{"compound": "orthorhombic SnBrF", "space_group": "Pnma, orthorhombic", "method": "r²SCAN+rVV10", "unit cell volume (12 atoms) [Å³]": 276.4}
{"compound": "MgWO4·H2O", "space_group": "C2/c", "method": "r2SCAN", "cell volume (Z = 4) [Å³]": 433.8}
{"compound": "monoclinic MgSn₂ZnTe₄", "space_group": "C2/m, monoclinic", "method": "r2SCAN", "unit cell volume [Å³]": 458.2, "number of formula units Z": 2}
{"compound": "LaOs4Sb12", "space_group": "Im-3", "method": "r2SCAN", "cell volume [Å³]": 821.9, "number of atoms in the cell": 34}
{"compound": "tetragonal CrPt", "space_group": "P4/mmm, tetragonal", "method": "PET-OMat-S (machine-learned potential)", "volume of the conventional unit cell (2 atoms) [Å³]": 26.92, "volume per atom [Å³]": 13.46}
{"compound": "cubic Si₄Sn₃Ge", "space_group": "P4̄3m, cubic", "method": "r2SCAN", "conventional cell volume [Å³]": 205.2, "number of atoms in the cell": 8, "volume per atom [Å³]": 25.65}
{"compound": "CuNbO3", "space_group": "R3c", "method": "SevenNet-0 (machine-learned potential)", "volume of the unit cell (hexagonal axes, Z = 6) [Å³]": 345.5}
{"compound": "orthorhombic Nb₅Cr", "space_group": "Cmmm, orthorhombic", "method": "r2SCAN", "volume of the unit cell [Å³]": 203.4, "number of atoms in the cell": 12, "volume per atom [Å³]": 16.95}
{"compound": "orthorhombic K₂Ga₂As₂O₇", "space_group": "Imm2, orthorhombic", "method": "r²SCAN+rVV10", "unit cell volume (Z = 2) [Å³]": 460.2, "volume per atom [Å³]": 17.70}
{"compound": "trigonal In₂Al₄N₅Sb", "space_group": "P3m1, trigonal", "method": "PBEsol", "unit cell volume [Å³]": 172.1, "number of formula units Z": 1, "volume per atom [Å³]": 14.34}
{"compound": "orthorhombic CaLaIrCu", "space_group": "Amm2, orthorhombic", "method": "r2SCAN", "cell volume (Z = 2) [Å³]": 188.2, "volume per atom [Å³]": 23.52}
{"compound": "tetragonal magnesium telluride", "space_group": "P4₂/mnm, tetragonal", "method": "PBEsol0", "unit-cell volume [Å³]": 275.7, "number of formula units Z": 4}
{"compound": "monoclinic RuCo", "space_group": "P2/m, monoclinic", "method": "MACE-MPA-0 (machine-learned potential)", "unit cell volume [Å³]": 74.99, "number of formula units Z": 3, "volume per atom [Å³]": 12.50}
{"compound": "orthorhombic MgHgTe₂", "space_group": "Pmn2₁, orthorhombic", "method": "WC", "unit cell volume [Å³]": 269.3, "number of atoms in the cell": 8}
{"compound": "monoclinic Hg₂IrBr₈", "space_group": "C2/m, monoclinic", "method": "r²SCAN+rVV10", "unit cell volume [Å³]": 647.2, "number of atoms in the cell": 22, "volume per atom [Å³]": 29.42}
{"compound": "tetragonal Ag₂ZnTiS₄", "space_group": "I4̄, tetragonal", "method": "HSE06", "unit cell volume [Å³]": 352.5, "number of formula units Z": 2}